DFT (r2SCAN) run on K2CoH7 (Imm2) finished: total magnetic moment = 0.00 μB/formula unit
DFT (r2SCAN) run on CMn5Si (Cmcm) finished: total spin moment = 5.34 μB/formula unit
hybrid DFT (HSE06) run on La5Al3Ti3O18 (P3) finished: total magnetic moment = 0.00 μB/formula unit
DFT (r2SCAN) run on CuSc2Si2 (P4/mbm) finished: magnetic moment = 0.00 μB per formula unit
DFT (LDA) run on RuIr2Co3 (P3m1) (remark: another spin order may be lower) finished: magnetic moment = 4.57 μB/formula unit
hybrid DFT (HSE06) run on AlIrO3 (P6_3/mmc) finished: magnetic moment = 0.00 μB/formula unit
DFT (r2SCAN) run on B4Fe4La (P4_2/n) finished: magnetic moment = 0.00 μB/formula unit
DFT-PBEsol run on AsCoTe (P2_1/c) finished: total spin moment = 0.00 μB/formula unit
DFT (r2SCAN) run on K2S6Ta3 (P6_3/mcm) finished: net moment = 0.00 μB/formula unit
DFT (r2SCAN) run on CoPt2 (Cmcm) finished: magnetic moment = 2.66 μB/formula unit
DFT (r2SCAN) run on FeSi3 (P-1) (remark: the magnetic order is undecided) finished: net magnetic moment = 0.21 μB/formula unit
r2SCAN+rVV10 run on RbBa2Bi5 (Cmc21) finished: total magnetization per formula unit = 0.00 μB
r2SCAN+rVV10 run on Cl4GeI2Pb2 (I4/mmm) finished: magnetic moment = 0.00 μB per formula unit
DFT (r2SCAN) run on GeLa4SbTe2 (P2/m) finished: total spin moment = 0.00 μB per formula unit
r2SCAN+rVV10 run on GeOsS (P2_12_12_1) finished: net moment = 0.00 μB/formula unit
WC run on Mn2Fe2HfZrSi4 (C222) (remark: another spin order may be lower) finished: total magnetization per formula unit = 7.84 μB
DFT (LDA) run on Cs3BaH5 (P-3m1) finished: net magnetic moment = 0.00 μB/formula unit
r2SCAN+rVV10 run on Mo7Se16W (Cm) finished: net magnetic moment = 0.00 μB/formula unit
DFT (r2SCAN) run on AlCo3Fe2 (P4/mmm) finished: net moment = 10.11 μB/formula unit
DFT (r2SCAN) run on BCaFMgO3 (Pnma) finished: net magnetic moment = 0.00 μB/formula unit
DFT (r2SCAN) run on Lu4BiO4Br (P-1) finished: net moment = 0.00 μB/formula unit
DFT (r2SCAN) run on NiAs-type CrSe (P63/mmc) finished: magnetic moment = 4.0 μB per formula unit
DFT (r2SCAN) run on CGd2O5 (Cmcm) finished: magnetic moment per formula unit = 0.00 μB
r2SCAN+rVV10 run on CaYS2 (R-3m) finished: net moment per formula unit = 0.00 μB